At the HSE06+SOC level, n-type carriers in triclinic C$_{2}$H$_{9}$NO$_{6}$P$_{2}$ [P$\bar{1}$] shows a thermopower S with 1e+18 carriers/cm³ at 900 K of -598 μV/K, a thermopower S with 1e+19 carriers/cm³ at 900 K of -400 μV/K, a thermopower S with 1e+20 carriers/cm³ at 900 K of -208 μV/K and a thermopower S with 1e+21 carriers/cm³ at 900 K of -64 μV/K.
According to HSE06+SOC, mobile holes (h⁺) in orthorhombic Ag$_{2}$BaS$_{4}$Sn [I222] has a thermopower S with 1e+18 carriers/cm³ at 900 K of 544 μV/K, a thermopower S with 1e+19 carriers/cm³ at 900 K of 347 μV/K and a thermopower S with 1e+20 carriers/cm³ at 900 K of 165 μV/K.